Simulation summary

Crystal & Symmetry & Case & Functional & Remark & Result \\
\hline
MoCdTeO6 & P-421m & N-on-O substitution, lattice site 4e (0.28, 0.78, 0.79), growth environment where the defect forms most readily & r²SCAN+rVV10 with HSE06 band edges & further charges may be stable & formation energy with Fermi level at valence band top (charge +3) -0.24 eV; formation energy with Fermi level at valence band top (charge +2) 1.25 eV; formation energy with Fermi level at valence band top (charge +1) 2.93 eV; formation energy with Fermi level at valence band top (charge 0) 3.88 eV; formation energy with Fermi level at valence band top (charge -1) 5.33 eV \\
Ir3Ru3V2 & P-6m2 & - & r2SCAN & - & computed band gap 0.0 eV \\